First-principles data

CaMoO3 [P21/c] by r2SCAN+U => mean linear CTE at 300 K 7.6 ×10⁻⁶ K⁻¹, average linear thermal expansion coefficient between 300 and 1000 K 8.9 ×10⁻⁶ K⁻¹, fully quasi-harmonic thermal expansion coefficient at 300 K 7.9 ×10⁻⁶ K⁻¹, mean Gruneisen coefficient γ(300 K) 1.47, rate of pressure rise with temperature at constant volume at 300 K 4.0 MPa/K, zero-point volume expansion 0.69 % of volume [expt.: CaMoO3 (perovskite, Pnma): linear thermal expansion coefficient 11 10⁻⁶/K (300 to 1273 K, oxygen-deficient, in air, N2 or H2)]
oP10-CrB4 by r2SCAN => mean linear CTE at 300 K 5.1 ×10⁻⁶ K⁻¹, average linear thermal expansion coefficient between 300 and 1000 K 7.6 ×10⁻⁶ K⁻¹, fully quasi-harmonic thermal expansion coefficient at 300 K 5.2 ×10⁻⁶ K⁻¹, electronic component αe of the coefficient of thermal expansion 0.1 ×10⁻⁶ K⁻¹, mean Gruneisen coefficient γ(300 K) 1.28, rate of pressure rise with temperature at constant volume at 300 K 4.0 MPa/K
Gd4Zr3O12 [P-1, triclinic] by r2SCAN => mean linear CTE at 300 K 6.7 ×10⁻⁶ K⁻¹, average linear thermal expansion coefficient between 300 and 1000 K 7.8 ×10⁻⁶ K⁻¹, fully quasi-harmonic thermal expansion coefficient at 300 K 6.9 ×10⁻⁶ K⁻¹, mean Gruneisen coefficient γ(300 K) 1.35, rate of pressure rise with temperature at constant volume at 300 K 3.2 MPa/K, zero-point volume expansion 0.59 % of volume